{"formula": "LiMgHgBi", "sg": "F-43m", "xc": "r2SCAN shifted to the HSE06 gap", "remark": "The value of refractive_index_at_long_wavelengths lies beyond what a crystal can have, so it's doubtful", "RI (long-wavelength limit)": 9.74, "high-frequency relative permittivity": 94.9, "index of refraction at 589 nm": 1.94, "threshold energy for direct absorption of 1 per micrometer [eV]": 0.17, "computed energy difference ΔE (absorption onset minus band gap) [eV]": 0.04, "threshold energy for direct absorption of 10 per micrometer [eV]": 0.48}
{"formula": "Rb3HgGe2Br9", "sg": "P-3m1", "xc": "r2SCAN+rVV10 shifted to the HSE06 gap", "RI (long-wavelength limit)": 2.59, "high-frequency relative permittivity": 6.72, "index of refraction at 589 nm": 1.60, "long-wavelength birefringence": 0.063, "refractive-index anisotropy at 589 nm": 0.187, "threshold energy for direct absorption of 1 per micrometer [eV]": 1.35}
{"formula": "Rb2SiSeS2", "sg": "C2/m", "xc": "r2SCAN+rVV10 shifted to the HSE06 gap", "RI (long-wavelength limit)": 1.94, "high-frequency relative permittivity": 3.75, "index of refraction at 589 nm": 1.99, "long-wavelength birefringence": 0.130, "refractive-index anisotropy at 589 nm": 0.156, "Abbe no.": 22}
{"formula": "LuFeTeO₆", "sg": "#163", "xc": "r2SCAN+U shifted to the HSE06 gap", "RI (long-wavelength limit)": 1.97, "high-frequency relative permittivity": 3.90, "index of refraction at 589 nm": 2.02, "long-wavelength birefringence": 0.085, "refractive-index anisotropy at 589 nm": 0.095, "Abbe no.": 29}
{"formula": "BiCuTe₂", "sg": "#62", "xc": "r2SCAN shifted to the HSE06 gap with spin–orbit coupling", "RI (long-wavelength limit)": 4.78, "high-frequency relative permittivity": 22.9, "index of refraction at 589 nm": 4.44, "long-wavelength birefringence": 0.806, "refractive-index anisotropy at 589 nm": 0.428, "threshold energy for direct absorption of 1 per micrometer [eV]": 0.68}
{"formula": "BaCaFeN₂", "sg": "#12", "xc": "r2SCAN shifted to the HSE06 gap", "RI (long-wavelength limit)": 2.72, "high-frequency relative permittivity": 7.39, "index of refraction at 589 nm": 3.34, "long-wavelength birefringence": 0.407, "refractive-index anisotropy at 589 nm": 0.987, "threshold energy for direct absorption of 1 per micrometer [eV]": 1.73}
{"formula": "TlRuBrCl₆", "sg": "#1", "xc": "r2SCAN+rVV10 shifted to the HSE06 gap", "RI (long-wavelength limit)": 2.24, "high-frequency relative permittivity": 5.04, "index of refraction at 589 nm": 2.32, "long-wavelength birefringence": 0.624, "refractive-index anisotropy at 589 nm": 0.689, "threshold energy for direct absorption of 1 per micrometer [eV]": 1.69}
{"formula": "SrCu(CO₃)₂", "sg": "#2", "xc": "r2SCAN shifted to the HSE06 gap", "RI (long-wavelength limit)": 1.69, "high-frequency relative permittivity": 2.86, "index of refraction at 589 nm": 1.72, "long-wavelength birefringence": 0.242, "refractive-index anisotropy at 589 nm": 0.266, "Abbe no.": 36}
{"formula": "C₁₄H₂₂N₈O₁₂", "sg": "#2", "xc": "r2SCAN+rVV10 shifted to the HSE06 gap", "RI (long-wavelength limit)": 1.70, "high-frequency relative permittivity": 2.89, "index of refraction at 589 nm": 1.73, "long-wavelength birefringence": 0.272, "refractive-index anisotropy at 589 nm": 0.293, "Abbe no.": 35}
{"formula": "Ba₂Ti₃Ir₄O₁₈", "sg": "#14", "xc": "r2SCAN shifted to the HSE06 gap", "RI (long-wavelength limit)": 3.20, "high-frequency relative permittivity": 10.2, "index of refraction at 589 nm": 3.87, "long-wavelength birefringence": 1.079, "refractive-index anisotropy at 589 nm": 3.294, "threshold energy for direct absorption of 1 per micrometer [eV]": 1.52}
{"formula": "BaMgSn", "sg": "#194", "xc": "r2SCAN shifted to the HSE06 gap", "RI (long-wavelength limit)": 4.28, "high-frequency relative permittivity": 18.3, "index of refraction at 589 nm": 3.19, "long-wavelength birefringence": 0.012, "refractive-index anisotropy at 589 nm": 0.535, "threshold energy for direct absorption of 1 per micrometer [eV]": 0.56}
{"formula": "Eu₂GeSe₄", "sg": "#11", "xc": "r2SCAN+rVV10 shifted to the HSE06 gap", "RI (long-wavelength limit)": 2.70, "high-frequency relative permittivity": 7.28, "index of refraction at 589 nm": 2.43, "long-wavelength birefringence": 0.265, "refractive-index anisotropy at 589 nm": 0.452, "threshold energy for direct absorption of 1 per micrometer [eV]": 1.65}